DFT results

Within r²SCAN, L12 TiRh₃ is found to have an isochoric heat capacity (50 K) of 20.8 J/(mol K), an isochoric heat capacity (100 K) of 60.8 J/(mol K), an isochoric heat capacity (200 K) of 87.2 J/(mol K), an isochoric heat capacity (298 K) of 94.0 J/(mol K), an isochoric heat capacity (600 K) of 98.4 J/(mol K) and an isochoric heat capacity (1000 K) of 99.2 J/(mol K).
Within r2SCAN+rVV10, Zn3Al2Te6 (R3) is found to have an isochoric heat capacity (50 K) of 112 J/(mol K), an isochoric heat capacity (100 K) of 190 J/(mol K), an isochoric heat capacity (200 K) of 244 J/(mol K), an isochoric heat capacity (298 K) of 260 J/(mol K), an isochoric heat capacity (600 K) of 271 J/(mol K) and an isochoric heat capacity (1000 K) of 273 J/(mol K).